Computed values

Task: estimate the r2SCAN+rVV10 result for KAgBeBr4 in P21/m.
Answer: hole eff. mass (b direction) 4.9 m0, hole mass 2° off [101] 11 m0 and hole mass 15° off [10−1] 21 m0